## NbAlB4 in P6/mmm
r²SCAN results
unit cell volume (6 atoms): 53.16 Å³

## Tl2S5 in P212121
r2SCAN+rVV10 results
unit cell volume: 720.4 Å³
number of formula units Z: 4
volume per atom: 25.73 Å³

## Lu3TlC in Pm-3m
LDA results
unit cell volume (5 atoms): 101.0 Å³

## TaSb3O8 in Pc
r²SCAN results
unit cell volume: 319.9 Å³
number of formula units Z: 2

## Mg5S4Se in I4/mmm
r²SCAN results
unit cell volume (20 atoms): 361.9 Å³
volume per atom: 18.09 Å³

## Ba7PbCu24O32 in Fmmm
r2SCAN+U results
unit cell volume (256 atoms): 3786 Å³

## Li2CdTi6C3 in Cm
GAM results
unit cell volume: 358.5 Å³
number of atoms in the cell: 24

## CoPt2Pd in P4/mmm
r2SCAN-L results
unit cell volume (4 atoms): 57.93 Å³

## CaVF6 in Fm-3m
r2SCAN+U results
unit cell volume: 548.5 Å³
number of atoms in the cell: 32

## Cd3Se2S in Imm2
PBE results
unit cell volume: 342.2 Å³
number of atoms in the cell: 12

## Ag2MgGeSe4 in I-4
HSE06 results
unit cell volume: 417.0 Å³
number of formula units Z: 2

## ZrS2 in P4_2/nmc
LDA results
unit cell volume (Z = 2): 117.4 Å³